DFT results

- BiAsTeS2 [P21/c]: r2SCAN+D4 unit cell volume (20 atoms) 548.8 Å³, volume per atom 27.44 Å³
- CuP2O6 [C2/c]: r2SCAN+U+rVV10 unit cell volume (Z = 4) 395.6 Å³